At the r2SCAN and r2SCAN+rVV10 level, In₃AsP₂ in Cc, monoclinic shows a static dielectric constant κ of 13.

At the HSE06 level, xanthoconite silver thioarsenite shows a calculated E_gap of 2.6 eV. Experimentally, Ag3AsS3 (R3c) has a band gap of 2.0 eV (approximate).

According to r2SCAN+rVV10, NaCl(100) on top of Al₅C₃N(0001) has a work of separation per unit area of 0.309 J m-2, a shortest distance across the interface of 2.85 angstrom and an interface dipole of -0.390 eV.

At the r2SCAN level, RhPt₆Cu in P4/mmm, tetragonal shows an EFG asymmetry (Rh) of 0.00, a principal component of the electric field gradient at the copper site of 1.09 ×10²¹ V/m², an EFG asymmetry (Cu) of 0.00, a magnitude of the Cu quadrupole coupling constant of 5.82 MHz and a highest Cu NQR frequency of 2.91 MHz.

At the r2SCAN level, Ca₅Cu₂ in C2/c, monoclinic shows a C46 of -1.6 GPa.

At the r2SCAN+U level, CuNi₂F₆ in C2/m, monoclinic shows a magnetic moment per atom of 0.2 μB per atom.

At the r2SCAN level, ordered Pd₂Ge₀.₅Si₀.₅ in Pnma, orthorhombic shows a DOS at the Fermi level of 0.21 per eV per atom.

At the r2SCAN level, the Y₃GaN (210) surface in Pm-3m, cubic shows a surface energy per unit area of 1.5 J m-2.

At the r2SCAN level, Cr3Rh4Si in I4/mmm shows a plasma energy of 3.18 eV, an rms band velocity at the Fermi level of 2.79 ×10⁵ m/s, an interconnect figure of merit ρλ of 15.5 ×10⁻¹⁶ Ω m², a min. plasma freq. of 2.58 eV, a plasma frequency along the direction where it is highest of 3.44 eV and a ρ × λ (best axis) of 13.3 ×10⁻¹⁶ Ω m².

According to LDA, Ba₂CaSb₂ in P-3m1, trigonal (remark: doubtful: the gap is so narrow that the bands may be inverted) has a hole conductivity effective mass (directional harmonic mean) of 0.239 m_0.

At the r2SCAN+U level, BaLaFeTiO₆ in F-43m, cubic shows an antiferromagnetic ordering temperature of 50 K, a mean-field ordering temperature of 68 K, a Curie-Weiss temperature θ_CW of -89 K, a total magnon bandwidth W_mag of 8.1 meV and a spin-wave velocity along the fastest direction of 5.7 km/s.

According to r2SCAN+rVV10 shifted to the HSE06 gap, InSb3S6 in P21/m has a calculated onset energy in excess of the band gap E_g of 0.28 eV, a photon energy hν at the 10 per micron onset of direct absorption of 2.61 eV, a direct-transition absorption coefficient α(589 nm) of 1.5 per μm and an ideal solar cell efficiency for a 0.5 μm thick absorber with direct absorption only of 18.5 %.

At the r2SCAN level, Ag₂MnAlS₄ in I-4, tetragonal shows a cell volume per atom of 22 A^3/atom.

According to HSE06, a V_Sb⁰ center (site 3 of 3) in AgSn₂Sb₃ in Cc, monoclinic (36-atom cell) has an electronic density of states near the Fermi level (within about 0.4 eV) of 0.168 states/eV per atom.

At the r2SCAN level, Y₂Zr₃Sn₄ in P2₁/c, monoclinic shows a d_NN(Zr–Sn) of 2.87 angstrom and a d_NN(Y–Sn) of 3.07 angstrom.

According to optB88-vdW, antiperovskite Ca3SnO in Pm-3m (+1.5% biaxial strain in the (111) plane, other dimensions held) has a lowest ω_opt(Γ) (< 0 if imaginary) of 102.5 cm^-1.

At the r2SCAN with HSE06 band edges level, an Al_Cu center in cuprous aluminum tetrachloride in P-42c, tetragonal (in the growth that favours it most) (remark: further charges may be stable) shows a formation energy for E_F in the middle of the band gap of 4.51 eV.

At the r2SCAN+rVV10 level, Ca₃Pm₃TlSnN₂ in R-3m, rhombohedral (remark: 4f levels left out) shows a calculated E_gap of 0.0 eV.

According to r2SCAN, KZnGaP₂ in I-4m2, tetragonal has an E_f of -0.5 eV atom⁻¹.

At the r2SCAN level, monoclinic thorium dicarbide shows an E_f of -0.4 eV atom⁻¹. Experimentally, it has a formation enthalpy of -117.2 kJ/mol (monoclinic, 298 K).

At the r2SCAN with spin–orbit coupling level, free carriers (electrons) in copper germanium selenide in Cc, monoclinic (remark: The undoped crystal's own electrons and holes change the coefficient by 10 μV/K or more up to 10¹⁸ per cm³ at 300 K, up to 10²⁰ at 600 K and up to 10²⁰ at 900 K, and the second set's often at heavier doping and lower temperature too. Those values hang on the gap, and on giving electrons and holes the same relaxation time. r2SCAN usually makes a gap too narrow. HSE06 gives these bands a gap of 0.42 eV) shows a highest power factor normalised by the relaxation time at room temperature with a Seebeck coefficient of magnitude no less than 100 microvolts per K of 5.3 ×10¹⁰ W/(m K² s).

According to r2SCAN, YRhZn in Pnma, orthorhombic has a lightness (L*) of 80, an a* (CIELAB colour) of 1, a b* (CIELAB color) of 1 and a C*_ab of 1.

At the r2SCAN+rVV10 level, TcICl₃ in Cc, monoclinic shows a hole effective mass at 11° from the a axis of 3.1 m_0, a hole effective mass along the b axis of 6.2 m_0 and a m_h at 11° to the (001) plane normal of 9.6 m_0.

According to r2SCAN, a Ni_Zr⁰ center (10-fold site) in Zr₃Ni₄Sb₂As₂ in Fmm2, orthorhombic (33-atom cell) (remark: doubtful: the moment doesn't fit the electron count, so bands are partly filled on this k-mesh) has a net spin magnetisation per cell of 2.458 μ_B and a maximum local spin moment of 1.050 μ_B.

At the r2SCAN level, SrPt₂As₂ in I4/mmm, tetragonal shows a density of 10.13 g cm⁻³, a formation energy ΔE_cp relative to the most competing phases of 178 meV atom⁻¹, a crystal binding energy relative to isolated atoms of 4.52 eV atom⁻¹ and a total density of states (TDOS) at E_F of 0.39 per eV per atom.

At the DD-RSH-CAM level, Nb on Hf's site in Hf3ZrO8 in I-42m (site 2a at 0 0 0) shows a full width at half maximum of the emission band at room temperature for hole capture at charge 0 of 0.74 eV.

At the PET-MAD-S 1.6+D3(BJ) (machine-learned potential) level, Na₄RaP₂ in R-3m, rhombohedral shows a compression modulus of 33 GPa.

According to r2SCAN with spin–orbit coupling, holes in RbPt2Se3 in R-3m (remark: The undoped crystal's own electrons and holes change the coefficient by 10 μV/K or more up to 10¹⁹ per cm³ at 900 K, and the second set's often at heavier doping and lower temperature too. Those values, of which some even have their sign reversed, hang on the gap, and on giving electrons and holes the same relaxation time. r2SCAN usually makes a gap too narrow. HSE06 gives these bands a gap of 1.53 eV) has a Seebeck coefficient (1e+18 cm⁻³ doping, 600 K) of 710 μV K⁻¹, a Seebeck coefficient (1e+19 cm⁻³ doping, 600 K) of 514 μV K⁻¹, a Seebeck coefficient (1e+20 cm⁻³ doping, 600 K) of 317 μV K⁻¹ and a Seebeck coefficient (1e+21 cm⁻³ doping, 600 K) of 135 μV K⁻¹.

At the r2SCAN level, LaMgCo₂Ge₂ in P4mm, tetragonal shows a principal component of the electric field gradient at the lanthanum site of -3.50 ×10²¹ V/m², an EFG asymmetry (La) of 0.00, a magnitude of the La quadrupole coupling constant of 17.4 MHz, a highest La NQR frequency of 3.74 MHz, a principal component of the electric field gradient at the magnesium site of 0.05 ×10²¹ V/m² and an EFG asymmetry (Mg) of 0.00.

According to r2SCAN+U, Li₂GaMoO₄ in P2/c, monoclinic has a calculated min. direct gap of 3.38 eV.

According to r2SCAN, Co₂Ni₃Cu in P-3m1, trigonal has a principal component of the electric field gradient at the nickel site of 2.07 ×10²¹ V/m², an EFG asymmetry (Ni) of 0.35, a magnitude of the Ni quadrupole coupling constant of 8.10 MHz, a highest Ni NQR frequency of 4.13 MHz, a principal component of the electric field gradient at the copper site of 1.58 ×10²¹ V/m² and an EFG asymmetry (Cu) of 0.00.

At the r2SCAN+rVV10 level, Bi₈Se₃ in R-3m, rhombohedral shows a calculated E_gap of 0.0 eV.